Computed values

## ScPt2In [I-4m2]
HISS results
volume of the conventional unit cell: 137.7 Å³
number of atoms in the cell: 8

## SiGa [P6₃mc]
GGA-PBE results
volume of the conventional unit cell (Z = 2): 89.35 Å³
volume per atom: 22.34 Å³

## HfNb₂Au₆ [R3̄m]
r²SCAN results
volume of the conventional unit cell (hexagonal axes): 474.4 Å³
number of atoms in the cell: 27

## Ag2HgSiTe2Se2 [C2]
HSE06 results
volume of the conventional unit cell (16 atoms): 458.6 Å³

## ScPd₂Cu [I4/mmm]
MACE-MPA-0 (machine-learned potential) results
volume of the conventional unit cell: 125.8 Å³
number of atoms in the cell: 8

## TaPd2P2 [P-3m1]
SevenNet-0 (machine-learned potential) results
volume of the conventional unit cell (5 atoms): 78.93 Å³

## LiMnF4 [C2/m]
r²SCAN+rVV10 results
volume of the conventional unit cell: 126.8 Å³
number of formula units Z: 2

## wurtzite ZnO [P63mc]
vdW-DF-cx results
volume of the conventional unit cell (4 atoms): 47.78 Å³
volume per atom: 11.94 Å³

## InGaAsSb [P3m1]
GGA-PBE results
volume of the conventional unit cell: 120.2 Å³
number of formula units Z: 1

## GaN [P6̄m2]
r²SCAN+rVV10 results
volume of the conventional unit cell (Z = 2): 52.50 Å³

## KLu₂NbO₆ [R3]
OFR2 results
volume of the conventional unit cell (hexagonal axes, Z = 3): 416.6 Å³

## NaTaN₂ [R3̄m]
r²SCAN results
volume of the conventional unit cell (hexagonal axes): 142.7 Å³
number of atoms in the cell: 12
volume per atom: 11.89 Å³

## AlB2-type MnB₂ [P6/mmm]
r²SCAN results
volume of the conventional unit cell: 23.73 Å³
number of atoms in the cell: 3

## delafossite AgInO₂
GGA-PBEsol results
volume of the conventional unit cell (hexagonal axes): 175.9 Å³
number of atoms in the cell: 12
volume per atom: 14.66 Å³

## LaNb2Al4 [I4/mmm]
WC results
volume of the conventional unit cell: 265.9 Å³
number of atoms in the cell: 14
volume per atom: 19.00 Å³

## Fe₂AlSi [Fm3̄m]
GGA-PBEsol results
volume of the conventional unit cell (Z = 4): 170.8 Å³